According to r2SCAN+D3(BJ), a sheet of Hf2SnSe6 (P-31m) (1 layer) has a cleaving energy of 0.31 J/m^2.

According to r2SCAN+D3(BJ), a two-dimensional (2D) nanosheet of TiSnPt₂Se₈ (Cm, monoclinic) (2-layer) has a cleaving energy of 0.36 J/m^2.

At the r2SCAN+D3(BJ) level, a sheet of Nb2WS4Se2 (Cm) (1 layer) shows a cleaving energy of 0.47 J/m^2.

According to LDA, a two-dimensional (2D) nanosheet of LiYI₄ (P2/m, monoclinic) (2-layer) has a cleaving energy of 0.12 J/m^2.

According to rev-vdW-DF2, a two-dimensional (2D) nanosheet of CoSbS₃ (C2/m, monoclinic) (2-layer) has a cleaving energy of 0.38 J/m^2.

At the LDA level, a two-dimensional (2D) nanosheet of nickelous chloride (NiCl₂) (P6₃mc, hexagonal) (3-layer) shows a cleaving energy of 0.16 J/m^2.

According to rVV10, a sheet of HfZrS4 (C2/m) (2 layers) has a cleaving energy of 0.39 J/m^2.

At the SevenNet-l3i5+D3(BJ) (machine-learned potential) level, a two-dimensional (2D) nanosheet of zirconium tungstate (ZrW₂O₈) (P3̄m1, trigonal) (2-layer) shows a cleaving energy of 0.51 J/m^2.

According to vdW-DF-C09, a two-dimensional (2D) nanosheet of MgMoF₆ (C2/m, monoclinic) (1-layer-thick film) has a cleaving energy of 0.40 J/m^2.

At the r2SCAN+D3(BJ) level, a sheet of SbP (R3m) (5 layers) shows a cleaving energy of 0.73 J/m^2.

At the HSE06+D3 level, a two-dimensional (2D) nanosheet of ordered InSe₀.₇₅S₀.₂₅ (Pm, monoclinic) (1-layer-thick film) shows a cleaving energy of 0.19 J/m^2.

At the SCAN+rVV10 level, a two-dimensional (2D) nanosheet of Mg₂SeI₂ (P3̄m1, trigonal) (2-layer) shows a cleaving energy of 0.18 J/m^2.

According to rVV10, a two-dimensional (2D) nanosheet of WMo₂S₅Te (Cm, monoclinic) (3-layer) has a cleaving energy of 0.52 J/m^2.

According to r2SCAN+D3(BJ), a sheet of V2CS2 (P-3m1) (2 layers) has a cleaving energy of 0.54 J/m^2.

According to rVV10, a two-dimensional (2D) nanosheet of Ti₃Te₂ (I4/mmm, tetragonal) (1-layer-thick film) has a cleaving energy of 0.53 J/m^2.

At the rVV10 level, a two-dimensional (2D) nanosheet of PbZnTe₂ (R3m, rhombohedral) (2-layer) shows a cleaving energy of 0.34 J/m^2.

At the r2SCAN+D3(BJ) level, a sheet of La2GeI2 (R-3m) (3 layers) shows a cleaving energy of 0.21 J/m^2.

At the r2SCAN+rVV10 level, a sheet of Pb5S2I6 (C2/m) (3 layers) shows a cleaving energy of 0.40 J/m^2.

At the HSE06+D3 level, a two-dimensional (2D) nanosheet of ordered InSe₀.₅S₀.₅ (P6₃mc, hexagonal) (2-layer) shows a cleaving energy of 0.20 J/m^2.

According to r2SCAN+rVV10, a two-dimensional (2D) nanosheet of ZrTeS₄ (P2/m, monoclinic) (3-layer) has a cleaving energy of 0.29 J/m^2.

According to r2SCAN+D3(BJ), a two-dimensional (2D) nanosheet of Zr₂Sn₃Se₁₀ (C2/m, monoclinic) (1-layer-thick film) has a cleaving energy of 0.32 J/m^2.

At the HSE06+D3 level, a two-dimensional (2D) nanosheet of C₃N₂H₄I (C2/m, monoclinic) (1-layer-thick film) shows a cleaving energy of 0.22 J/m^2.

According to PET-OMat-S+D3(BJ) (machine-learned potential), a sheet of W4MoS7Se3 (Cm) (2 layers) has a cleaving energy of 0.54 J/m^2.

According to rVV10, a sheet of As2Se3 (P-3m1) (1 layer) has a cleaving energy of 0.40 J/m^2.

At the rVV10 level, a two-dimensional (2D) nanosheet of ScPoBr (Pmmn, orthorhombic) (1-layer-thick film) shows a cleaving energy of 0.28 J/m^2.

According to optPBE-vdW, a two-dimensional (2D) nanosheet of CoPtSe₄ (P2/m, monoclinic) (2-layer) has a cleaving energy of 0.63 J/m^2.

At the r2SCAN+D3(BJ) level, a two-dimensional (2D) nanosheet of TiZrTaSe₆ (R3, rhombohedral) (1-layer-thick film) shows a cleaving energy of 0.42 J/m^2.

According to rVV10, a two-dimensional (2D) nanosheet of ordered GaTe₀.₃₇₅Se₀.₆₂₅ (Cm, monoclinic) (1-layer-thick film) has a cleaving energy of 0.33 J/m^2.

According to r2SCAN+rVV10, a sheet of Ge6SnTe8 (R-3) (2 layers) has a cleaving energy of 0.33 J/m^2.

According to PET-OMat-S+D3(BJ) (machine-learned potential), a sheet of Sn3Se2S4 (P-1) (1 layer) has a cleaving energy of 0.32 J/m^2.

According to MACE-MPA-0+D3(BJ) (machine-learned potential), a two-dimensional (2D) nanosheet of ScAgP₂Se₆ (P3̄1c, trigonal) (3-layer) has a cleaving energy of 0.40 J/m^2.

At the r2SCAN+D3(BJ) level, a two-dimensional (2D) nanosheet of SbSeCl (P6₃mc, hexagonal) (1-layer-thick film) shows a cleaving energy of 0.26 J/m^2.